Simulation summary

Zr4CoCu (211) surface (space group I422), slab: large by the study of adsorption in BEEF-vdW (on RPBE's structures) → spread of the adsorption energy of H over BEEF-vdW's ensemble 0.08 eV
Ti4WC4N (10-110) surface (space group R-3m) by the study of adsorption in BEEF-vdW (on RPBE's structures) → spread of the adsorption energy of H over BEEF-vdW's ensemble 0.12 eV